Calculated properties

Crystal	Symmetry	System	Functional	Remark	Result
ThOSe	No. 129	samarium incorporated on the thorium sublattice (Sm_Th), under the most favorable growth conditions for the defect	r2SCAN with HSE06 band edges	-	formation energy for EF in the middle of the band gap -0.15 eV
Sc2BiN	No. 129	-	HSE06 hybrid DFT	-	calculated band-gap energy (incl. SOC) 0.00 eV
KUO2(NO3)3	C2/c	-	r2SCAN meta-GGA	-	E_hull 0.0 meV per atom; energy of cohesion 4.53 eV/atom; calculated density 3.55 g/cm³; E_form (SOC) -1.284 eV/atom
BaU2Te5	I4/mcm	-	r2SCAN+rVV10 shifted to the HSE06 gap	-	calculated absorption edge offset above Eg 0.30 eV; optical absorption edge at 10 μm⁻¹ (direct transitions only) 1.12 eV; absorption coefficient at 589 nm from direct transitions 24 per μm; ideal solar conversion efficiency of a 0.5 micron thick PV cell without phonon-assisted absorption 14.5 %
NbVZn4Ga2	No. 123	(111) surface	r2SCAN meta-GGA	-	surface energy 1.79 J/m²
Zn4SSe3	P3m1	-1.5% biaxial strain in the (0001) plane	HLE16	-	mean high-frequency relative permittivity 4.903; static refractive index n(0) averaged over directions 2.214
Ca3Cu3(PO4)4	No. 14	-	r2SCAN meta-GGA	-	C44 53.7 GPa; C55 42.0 GPa; C66 33.1 GPa; C15 7.8 GPa; C25 2.3 GPa; C35 -6.5 GPa
Li2Ce2O2TeSe	No. 99	-	r2SCAN shifted to the HSE06 gap	-	calculated absorption edge offset above Eg 0.15 eV; optical absorption edge at 10 μm⁻¹ (direct transitions only) 5.23 eV; absorption coefficient at 589 nm from direct transitions 0.00 per μm; ideal solar conversion efficiency of a 0.5 micron thick PV cell without phonon-assisted absorption 6.5 %
RuVO5	No. 129	-	r2SCAN+rVV10	-	magnetic moment 0.10 μB per atom
Hg4S3Te	No. 8	-	PET-OMat-S (machine-learned potential)	-	average volume per atom 29.3 Å3/atom
GePo3O8	No. 206	-	HSE06, of the electrons alone, at long wavelengths	-	optical refractive index 2.279; birefringence 0.000
a-La2O3	-	vacant lanthanum site (Vac_La)	HSE06 hybrid DFT	this method missed its lab check; a learned potential made the glass	site-to-site standard deviation of the vertical transition level (-2 → -3) relative to the valence band maximum 0.15 eV